Within GGA-PBEsol, the (0001) surface of Mg3YCu3 (P63/m) (4.4 Å film) is found to have a work function of 4.01 eV.
monoclinic YAg<sub>2</sub>SnCl<sub>8</sub> (P2/m, #10) was studied in r2SCAN+rVV10, where its D(E<sub>F</sub>) equals 0.27 per eV per atom.
tetragonal NaYCd<sub>2</sub>O<sub>4</sub> (I4/mmm, #139) was studied in HSE, where its calculated direct band gap equals 2.87 eV and its calculated E<sub>g</sub>^SOC equals 1.96 eV.
orthorhombic MgAg<sub>2</sub>Ga<sub>3</sub> (Pmc2<sub>1</sub>, #26) was studied in r²SCAN, where its interband contribution to ε<sub>2</sub> at 0.5 eV equals 146, its interband contribution to ε<sub>2</sub> at 0.75 eV equals 87, its interband contribution to ε<sub>2</sub> at 1 eV equals 61, its interband contribution to ε<sub>2</sub> at 1.25 eV equals 61, its interband contribution to ε<sub>2</sub> at 1.5 eV equals 45 and its interband contribution to ε<sub>2</sub> at 2 eV equals 25.